orthorhombic Co$_3$Au$_2$HgSn$_2$ (space group Fmmm) / r²SCAN / conventional cell volume (Z = 8) 1142 Å³ / volume per atom 17.84 Å³
VMo8 (space group I4/mmm) / r2SCAN+SOC / conventional cell volume (Z = 2) 276.6 Å³
tetragonal TaZrCrRu (space group P4mm) / MACE-MPA-0 (machine-learned potential) / conventional cell volume (Z = 1) 65.00 Å³ / volume per atom 16.25 Å³
tetragonal Cr$_3$MnRh$_{12}$ (space group P4/mmm) / r²SCAN / conventional cell volume 217.9 Å³ / number of formula units Z 1
triclinic Sc$_2$SnSe$_5$ (space group P$\bar{1}$) / rVV10 / conventional cell volume (Z = 1) 213.9 Å³
orthorhombic Mg$_2$Zn$_2$S$_3$Te (space group Amm2) / GGA-PBE / conventional cell volume 383.3 Å³ / number of formula units Z 2 / volume per atom 23.96 Å³
monoclinic HfSn$_3$S$_4$Te$_4$ (space group C2) / MACE-MPA-0 (machine-learned potential) / conventional cell volume (24 atoms) 704.4 Å³
rhombohedral CaAl$_2$P$_2$ (space group R$\bar{3}$m) / N12 / conventional cell volume (hexagonal axes, Z = 3) 303.7 Å³ / volume per atom 20.25 Å³
tetragonal K$_5$Pr$_4$Si$_4$O$_{16}$F (space group I$\bar{4}$) / r²SCAN / conventional cell volume (Z = 2) 850.2 Å³
orthorhombic Th$_2$ZrNi$_4$ (space group Immm) / GGA-PBE / conventional cell volume (Z = 2) 266.7 Å³
half-Heusler LiAlSi / PET-MAD-S 1.6 (machine-learned potential) / conventional cell volume 207.0 Å³ / number of atoms in the cell 12
orthorhombic InB$_2$N$_3$ (space group Fmm2) / rVV10 / conventional cell volume (Z = 4) 272.4 Å³
NaZnF3 (space group R3c) / DFT-LDA / conventional cell volume (hexagonal axes, Z = 6) 339.4 Å³
orthorhombic TiIrSi$_4$ (space group Amm2) / SevenNet-l3i5 (machine-learned potential) / conventional cell volume (12 atoms) 169.4 Å³
Ni6Au3ZnCu2 (space group C2/m) / GGA-PBEsol / conventional cell volume 297.5 Å³ / number of atoms in the cell 24
monoclinic Cu$_2$OF$_2$ (space group C2/c) / r²SCAN / conventional cell volume (Z = 4) 221.8 Å³